Formula  Symmetry  Case  Theory  Result
BaLa2Ta2N6  I4/mmm  -  r2SCAN meta-GGA  principal EFG component V_zz at the Ba site -15.4 ×10²¹ V/m²; EFG asymmetry (Ba) 0.00; unsigned quadrupole coupling constant (QCC) of Ba 87.6 MHz; position of the highest-frequency peak in the barium NQR spectrum 43.8 MHz; principal EFG component V_zz at the La site -15.1 ×10²¹ V/m²; EFG asymmetry (La) 0.00
Cr3O6V  R-3  -  r2SCAN+U  bulk elastic modulus 231 GPa
InO3Sc  R-3  for T = 600 K  r2SCAN meta-GGA  median mean free path of heat-carrying phonons 38 nm; median phonon group velocity (heat-carrying modes) 3.5 km/s; median relaxation time of heat-carrying phonons 8.7 ps
MgTe0.756Se0.244  F-43m  randomly substituted solid solution  r2SCAN+rVV10  mean nearest-neighbour Mg–Te distance 2.78 angstrom; mean nearest-neighbour Mg–Se distance 2.60 angstrom